orthorhombic Be2CoB in #62 was studied in r²SCAN, where its total magnetic moment per formula unit equals 0.00 μB.

triclinic PdFeBi2O6 in #1 was studied in r2SCAN+U+rVV10, where its total magnetic moment equals 0.00 μB/formula unit.

orthorhombic Co2MnWP2 in #31 was studied in GGA-PBE (remark: another spin order may be lower), where its net moment equals 3.18 μB/formula unit.

Within r²SCAN, TlCuF3 in P4/mmm is found to have a total magnetic moment per formula unit of 1.0 Bohr magnetons.

tetragonal Ru8Ca4SrBaSi8 in #111 was studied in r²SCAN, where its total spin moment per formula unit equals 0.00 μB.

Within rSCAN, rhodochrosite (MnCO3) in R-3c (remark: not the ground state) is found to have a magnetic moment of 5.0 μB per formula unit.

fergusonite lutetium tantalate in #15 was studied in r²SCAN, where its magnetic moment per formula unit equals 0.00 μB.

beta-silver gallium oxide was studied in HSE, where its total magnetic moment per formula unit equals 0.00 μB.

Within r²SCAN, SrCuSb2O5 in P1 is found to have a net moment of 0.00 μB/formula unit.

Within r²SCAN, tetragonal IrCo3Fe2Si2 in #115 is found to have a net moment of 11.66 μB/formula unit.

Within r²SCAN, tetragonal AlIn3Sb4 in #121 is found to have a total magnetic moment of 0.00 μB per formula unit.

Within r2SCAN+rVV10, AgBi2GaO5 in Pcca is found to have a magnetic moment per formula unit of 0.00 μB.

Within r²SCAN, Sc2O2Te in P21/m is found to have a net moment per formula unit of 0.00 μB.

Ba7Ir6O19 in C2/m was studied in r²SCAN, where its magnetic moment per formula unit equals 0.00 μB.

Within r2SCAN+rVV10, trigonal Fe7Nb4Si in #164 is found to have a total spin moment of 0.00 μB per formula unit.

FeIrGa in P-62m was studied in PBEsol+SOC, where its total magnetic moment equals 2.95 μB per formula unit.

C15 HfZn2 in Fd-3m was studied in BEEF-vdW, where its total magnetic moment equals 0.74 μB/formula unit.

corundum-type In2O3 in R-3c was studied in HSE, where its net magnetic moment equals 0.00 μB per formula unit.

rhombohedral CrAgSeTe in #160 was studied in MS2 (remark: another spin order may be lower), where its total spin moment per formula unit equals 3.0 μB.

triclinic IrSn6Ga23O48 in #1 was studied in r2SCANh, where its net moment equals 0.00 μB/formula unit.

monoclinic Ru3As2 in #14 was studied in r2SCAN+rVV10, where its net magnetic moment equals 0.00 μB per formula unit.

Within r²SCAN, orthorhombic magnesium orthogermanate (Mg2GeO4) in #74 is found to have a magnetic moment of 0.00 μB/formula unit.

monoclinic SnLu2SrO6 in #4 was studied in r²SCAN, where its total magnetic moment equals 0.00 μB/formula unit.

Within HSEsol, RaAg2S2 in I4/mmm is found to have a magnetic moment of 0.00 μB/formula unit.

Ta2CrTe6 in C2/m was studied in rMS-RPBEl (remark: other calculations of this phase find no net moment), where its total magnetic moment per formula unit equals 3.03 Bohr magnetons.

Within r²SCAN, monoclinic Au2Ba8Si in #8 is found to have a total spin moment of 0.00 μB per formula unit.

Within r2SCAN+U, Fe5Si3O12 in R-3c (remark: the magnetic order is undecided) is found to have a net moment per formula unit of 9.0 μB.

Within r2SCAN+rVV10, K2BaNpS4 in P2/m is found to have a magnetic moment of 3.00 μB/formula unit.

Within GGA-PBEsol, orthorhombic Gd3Si7 in #65 (remark: another spin order may be lower) is found to have a net moment per formula unit of 20.81 μB.

orthorhombic VNbO4 in #30 was studied in r2SCAN+rVV10, where its total magnetic moment per formula unit equals 2.00 μB.

Within r²SCAN, orthorhombic CdGeSeBr2 in #63 is found to have a magnetic moment of 0.00 μB/formula unit.

tetragonal GaZnMn6C2 in #123 was studied in GGA-PBE (remark: another spin order may be lower), where its total magnetic moment equals 9.39 μB per formula unit.